DFT results

formula	symmetry	functional	remark	result
MnPt₄Ni₄	I4/mmm, No. 139	r2SCAN meta-GGA	-	unit cell volume (18 atoms) 237.9 Å³
Ca₂AgAu₄Ge₃	P4̄m2, No. 115	r2SCAN meta-GGA	-	cell volume 208.2 Å³; number of formula units Z 1
CaScS₂	R3̄m, No. 166	r2SCAN meta-GGA	-	cell volume V (hexagonal axes, 12 atoms) 239.4 Å³
HfCo₃	Pm3̄m, No. 221	r2SCAN meta-GGA	-	unit cell volume 50.53 Å³; number of atoms in the cell 4
gamma-TiCu	P4/nmm, No. 129	MACE-MPA-0 (machine-learned potential)	-	cell volume 57.64 Å³; number of formula units Z 2
Cd₂Zn₂Se₃Te	C2, No. 5	MACE-MPA-0 (machine-learned potential)	-	conventional cell volume 451.5 Å³; number of formula units Z 2
C54 TiGe₂	Fddd, No. 70	PET-OMat-S (machine-learned potential)	-	unit cell volume (Z = 8) 388.6 Å³
AlBNAs	P3m1, No. 156	MACE-MPA-0 (machine-learned potential)	-	unit-cell volume (4 atoms) 50.90 Å³
ThGeTe	P4/nmm, No. 129	r2SCAN+rVV10	-	unit cell volume (Z = 2) 163.3 Å³; volume per atom 27.22 Å³
Nb4GaC2As	P-6m2	r2SCAN meta-GGA	-	unit cell volume (8 atoms) 115.5 Å³
rutile NiF₂	-	DFT-LDA	doubtful	unit-cell volume 60.29 Å³; number of formula units Z 2
Nb₃Al₅	Fmm2, No. 42	DFT (PBEsol)	-	unit cell volume (32 atoms) 527.0 Å³
CaMg₁₂V₅O₁₈	Cm, No. 8	r2SCAN+U	-	cell volume (Z = 2) 702.7 Å³; volume per atom 9.760 Å³
K₅AuP₂	P6₃/mmc, No. 194	revPBE	-	volume of the unit cell 558.1 Å³; number of atoms in the cell 16; volume per atom 34.88 Å³
CuGa₃P₂S₂	P4̄m2, No. 115	r2SCAN+rVV10	-	volume of the unit cell (Z = 1) 153.9 Å³; volume per atom 19.24 Å³
Na₂Au₃Ga₅	Cmc2₁, No. 36	r2SCAN meta-GGA	-	volume of the conventional unit cell 755.6 Å³; number of formula units Z 4
Sr₂NbSnO₆	P4/mmm, No. 123	r2SCAN meta-GGA	-	cell volume 134.0 Å³; number of atoms in the cell 10; volume per atom 13.40 Å³
Ga₇As₆Sb	R3m, No. 160	GFN1-xTB (tight binding)	-	unit-cell volume (hexagonal axes) 1042 Å³; number of atoms in the cell 42; volume per atom 24.81 Å³
wurtzite-kesterite Ag₂ZnSiS₄	-	PET-OMAD-S (machine-learned potential)	-	volume of the conventional unit cell (Z = 2) 323.4 Å³
Ba5Pb11F32	Pm	PBE0	-	conventional cell volume (Z = 1) 823.2 Å³
La₂Pd₂SiAs	P6̄m2, No. 187	DFT (PBEsol)	-	cell volume V 130.6 Å³; number of formula units Z 1; volume per atom 21.77 Å³
Sn₅S₆	C2/m, No. 12	r2SCAN meta-GGA	-	unit cell volume 588.9 Å³; number of formula units Z 2
Sr₂Ca₂Mg₂AsP₃	Cm, No. 8	SOGGA	-	volume of the unit cell 487.2 Å³; number of formula units Z 2
WTa₂Pt	P4/mmm, No. 123	PET-OMat-S (machine-learned potential)	-	volume of the conventional unit cell (4 atoms) 67.89 Å³